According to r²SCAN, rhombohedral potassium iodate has a unit cell volume (hexagonal axes) of 268.1 Å³ and a number of formula units Z of 3.